Calculated properties

| crystal | space group | theory | energy of mixing from ZrPtPd2 and TiPtPd2 in the P4/mmm structure [meV/atom] |
|---|---|---|---|
| tetragonal ordered Zr$_{0.75}$Ti$_{0.25}$PtPd$_{2}$ | No. 139 | r²SCAN | 2.663 |